Computed values

| Formula | Symmetry | System | Functional | Remark | Result | observed |
|---|---|---|---|---|---|---|
| (110) half-Heusler HfRuSb surface | - | 4.4 Å thin film | PBEsol+DMFT | - | Sommerfeld coefficient γ 9.384 mJ/(mol K²) | - |
| SrCuBi | P63/mmc | - | r²SCAN+rVV10 | - | heat capacity at constant volume (50 K) 39.9 J/(mol K); heat capacity at constant volume (100 K) 61.8 J/(mol K); heat capacity at constant volume (200 K) 71.1 J/(mol K); heat capacity at constant volume (298 K) 73.2 J/(mol K); heat capacity at constant volume (600 K) 74.4 J/(mol K); heat capacity at constant volume (1000 K) 74.7 J/(mol K) | - |
| LaY2Au3 | P4/mmm | - | r2SCAN | - | ΔE_hull 52 meV/atom; cohesive energy per atom 4.63 eV per atom; density of states at the Fermi level 0.64 per eV per atom; band-structure Sommerfeld coefficient γ_band 9.12 mJ/(mol K²); theoretical density 10.38 g/cm³; energy of formation including the spin-orbit interaction -0.912 eV per atom | - |
| Ni14ZnIn | Amm2 | - | r2SCAN | - | ΔE_hull 91 meV/atom; cohesive energy per atom 4.28 eV per atom; density of states at the Fermi level 1.11 per eV per atom; band-structure Sommerfeld coefficient γ_band 41.6 mJ/(mol K²); theoretical density 9.25 g/cm³ | - |
| MgPdAu4 | C2/m | - | r2SCAN | - | ΔE_hull 28 meV/atom; cohesive energy per atom 3.58 eV per atom; density of states at the Fermi level 0.28 per eV per atom; band-structure Sommerfeld coefficient γ_band 3.96 mJ/(mol K²); theoretical density 15.06 g/cm³; energy of formation including the spin-orbit interaction -0.335 eV per atom | - |
| CeSc3Ru3 | R3m | - | r2SCAN | - | ΔE_hull 4 meV/atom; cohesive energy per atom 5.53 eV per atom; density of states at the Fermi level 0.46 per eV per atom; band-structure Sommerfeld coefficient γ_band 7.63 mJ/(mol K²); theoretical density 7.22 g/cm³ | - |
| GaCr4Se8 | F-43m | - | r2SCAN | - | vibrational entropy at 50 K 48 J/(mol K); vibrational entropy at 100 K 151 J/(mol K); vibrational entropy at 200 K 324 J/(mol K); vibrational entropy at 298 K 442 J/(mol K); vibrational entropy at 600 K 660 J/(mol K); vibrational entropy at 1000 K 826 J/(mol K) | - |
| antimonselite (Sb2Se3) | - | - | r²SCAN+rVV10 | - | heat capacity at constant volume (50 K) 59.5 J/(mol K); heat capacity at constant volume (100 K) 97.5 J/(mol K); heat capacity at constant volume (200 K) 116.5 J/(mol K); heat capacity at constant volume (298 K) 121.0 J/(mol K); heat capacity at constant volume (600 K) 123.5 J/(mol K); heat capacity at constant volume (1000 K) 124.5 J/(mol K) | heat capacity = 127 J/(mol K) (298 K) |
| Sc2AgIn5 | Pbam | - | r2SCAN | - | ΔE_hull 0.0 meV/atom; cohesive energy per atom 3.27 eV per atom; density of states at the Fermi level 0.36 per eV per atom; band-structure Sommerfeld coefficient γ_band 6.88 mJ/(mol K²); theoretical density 7.40 g/cm³ | - |
| amorphous O66.67Ti16.67Zr16.67 | - | - | r²SCAN+rVV10 | a learned potential made the glass | vibrational entropy at 300 K 2.14 k_B per atom; zero point energy EZP 71.9 meV/atom | - |
| Hf4NiSi | I422 | - | PBEsol+DMFT | - | Sommerfeld coefficient γ 16.200 mJ/(mol K²) | - |
| Co2Ga2Se5 | P-3m1 | - | PBEsol+DMFT | - | Sommerfeld coefficient γ 44.685 mJ/(mol K²) | - |
| ScIr2SiB | I4mm | - | r2SCAN | - | ΔE_hull 34 meV/atom; cohesive energy per atom 6.75 eV per atom; density of states at the Fermi level 0.26 per eV per atom; band-structure Sommerfeld coefficient γ_band 3.00 mJ/(mol K²); theoretical density 11.28 g/cm³; energy of formation including the spin-orbit interaction -0.911 eV per atom | - |
| (101) Fe3B2 surface | P4/mbm | 3.8 Å thin film | PBEsol+DMFT | - | Sommerfeld coefficient γ 78.60 mJ/(mol K²) | - |
| Pd3Ga7:Cu (1 Cu_Pd per 6 Pd sites) | - | - | r2SCAN | - | ΔV/V on formation from the elements -6.04 %; heat of formation (ΔH_form) -0.362 eV/atom; decomposition energy (compound minus competing phases) 0.0016 eV/atom | - |
| Sr3Bi5 | Fdd2 | - | r²SCAN+rVV10 | - | ΔE_hull 41 meV/atom; cohesive energy per atom 3.09 eV per atom; density of states at the Fermi level 0.50 per eV per atom; band-structure Sommerfeld coefficient γ_band 9.44 mJ/(mol K²); theoretical density 7.64 g/cm³; energy of formation including the spin-orbit interaction -0.761 eV per atom | - |